Computed values

With DFT (LDA), we obtain for Al1 H1 Na1 Sb1 (space group P63mc) a volume of the unit cell of 169.0 Å³, a number of atoms in the cell of 8 and a volume per atom of 21.13 Å³.